- MgCdTe2 [P-4m2], electrons: r2SCAN+SOC thermoelectric power at 900 K and a carrier density of 1e+18 cm⁻³ -412 uV/K, thermoelectric power at 900 K and a carrier density of 1e+19 cm⁻³ -225 uV/K, thermoelectric power at 900 K and a carrier density of 1e+20 cm⁻³ -106 uV/K
- CoP3 [Im-3], holes: HSE06+SOC thermoelectric power at 900 K and a carrier density of 1e+18 cm⁻³ 61 uV/K, thermoelectric power at 900 K and a carrier density of 1e+19 cm⁻³ 108 uV/K, thermoelectric power at 900 K and a carrier density of 1e+20 cm⁻³ 78 uV/K
- Ag2BeGeS4 [I-4], electrons: HSE06+SOC thermoelectric power at 900 K and a carrier density of 1e+18 cm⁻³ -508 uV/K, thermoelectric power at 900 K and a carrier density of 1e+19 cm⁻³ -318 uV/K, thermoelectric power at 900 K and a carrier density of 1e+20 cm⁻³ -174 uV/K, thermoelectric power at 900 K and a carrier density of 1e+21 cm⁻³ -84 uV/K
- Ba$_4$ZrO$_6$ [R$\bar{3}$c], holes: HSE06+SOC thermoelectric power at 900 K and a carrier density of 1e+18 cm⁻³ 754 uV/K, thermoelectric power at 900 K and a carrier density of 1e+19 cm⁻³ 556 uV/K, thermoelectric power at 900 K and a carrier density of 1e+20 cm⁻³ 360 uV/K, thermoelectric power at 900 K and a carrier density of 1e+21 cm⁻³ 180 uV/K